{"compound": "triclinic BaBe2(BO3)2", "space_group": "P-1, triclinic", "method": "r2SCAN meta-GGA", "unit cell volume [Å³]": 123.3, "number of atoms in the cell": 11, "volume per atom [Å³]": 11.21}